Simulation summary

Er2GeNi (P21/m) by r2SCAN (remark: 4f moments left out) → total spin moment 0.00 μB/formula unit
Bi2Sb2S3 (R-3m) by r2SCAN+rVV10 → total spin moment 0.00 μB/formula unit
Ba2FO3V (P4/nmm) by PBE+U (remark: another spin order may be lower) → total spin moment 2.00 μB/formula unit
zirconium(IV) nitride (Zr3N4) (P63/m) by r2SCAN → total spin moment 0.00 μB/formula unit
CuSe4Tl2V (Fddd) by r2SCAN+rVV10 → total spin moment 0.00 μB/formula unit
RhCo6Ni5 (P3m1) by LDA (remark: another spin order may be lower) → total spin moment 13.62 μB/formula unit
Ge2Te5V2 (P-3m1) by LDA (remark: another spin order may be lower) → total spin moment 4.08 μB/formula unit
Ac2CN2O2 (P-3m1) by r2SCAN+rVV10 → total spin moment 0.00 μB/formula unit
N4TaTi4 (I4/m) by r2SCAN → total spin moment 0.00 μB/formula unit
BEr3Pb (Pm-3m) by r2SCAN (remark: another spin order may be lower) → total spin moment 8.93 μB/formula unit
LaMoO6SrTc (Pc) by r2SCAN+U → total spin moment 0.00 μB/formula unit
Co2Fe2Ni (I4mm) by BEEF-vdW (remark: another spin order may be lower) → total spin moment 9.08 μB/formula unit
CsCl-type CoHf by r2SCAN+rVV10 → total spin moment 0.97 μB/formula unit
As3PSn3 (I213) by r2SCAN+rVV10 → total spin moment 0.00 μB/formula unit
Se2SnSr (Pmn21) by r2SCAN+rVV10 → total spin moment 0.00 μB/formula unit
Pt2STe3 (P-3m1) by r2SCAN+rVV10 → total spin moment 0.00 μB/formula unit